r2SCAN+U predicts that CaNpZrO6 (P-31c) has a saturation magnetisation μ_0M_s of 0.089 T. r²SCAN gives rhombohedral SrTcF6 (R-3, no. 148) a saturation magnetisation μ_0M_s of 0.34 T. r²SCAN gives monoclinic LaEuGe2O7 (C2, no. 5) a saturation magnetisation μ_0M_s of 0.42 T. r²SCAN predicts that FeCoRh2 (P4/mmm) has a saturation magnetisation μ_0M_s of 1.69 T and a spin polarization P at the Fermi energy of -71 %.